Simulation summary

[r²SCAN] MgZr4Ag (P4/mmm): bulk modulus B = 73 GPa
[r²SCAN] tetragonal VNi9Al2 (P4/mmm): bare conduction-electron plasma energy Ep = 2.41 eV, minimum unscreened plasma energy over polarizations = 2.03 eV, lowest bulk plasmon energy = 13.35 eV, Q_LSP (−ε′/ε″) at 633 nm = 0.33, αs (opaque sample) = 33 %, fraction of daylight transmitted by a 10-nm-thick film = 13 %